First-principles data

KPb3SbTe5 (space group R3m, rhombohedral) by r2SCAN+rVV10 → total magnetic moment per formula unit 0.00 μB